Simulation summary

Formula  Symmetry  Theory  Cell volume (Z = 4) [Å³]  Volume per atom [Å³]
RuPdZnGa intermetallic  F-43m, no. 216  r2SCAN  218.2  13.64